With ensemble Monte Carlo (on r2SCAN's valleys corrected by HSE06), we obtain for CuPt-ordered In0.5Al0.5P (bands: hse06, direction: fastest, kelvin: 300, field: 20, length: 50) a Monte Carlo electron mobility along the field of 490 cm2/V·s.